1T-ZrSe2, electrons by PBEsol on HSE06 bands (remark: The power factor isn't converged with the carriers' mesh of wavevectors) → multivalley density of states effective mass (300 K) 1.6 mₑ, 300 K effective density of states of the band 5.1 ×10¹⁹ per cm³, model-predicted Seebeck coefficient α at a doping level of 1e18 cm⁻³ and T = 300 K -510 μV/K, modeled (S²σ)_max at 300 K 12 μW/(cm K²), ε_inf 11.8, static dielectric constant 64.4